DFT results

| Crystal | Space group | Theory | Result |
|---|---|---|---|
| orthorhombic AlCu5Pt6 | Cmmm, #65 | MACE-MPA-0 (machine-learned potential) | unit cell volume (24 atoms) 334.2 Å³ |
| BaCaOS | P63mc | LC-ωPBE | unit cell volume 206.4 Å³; number of atoms in the cell 8 |